First-principles data

With r²SCAN+rVV10, we obtain for orthorhombic PtGe(001)/cubic LiCl(100) (remark: this method failed a lab check: work of separation) an ideal work of separation of 0.238 J/m².
With r²SCAN+rVV10, we obtain for amorphous Si59Sr33Ca8 oxynitride with 49% N (remark: a learned potential made the glass) an electronic dielectric constant εel of 3.31 and a total static dielectric constant of 10.6.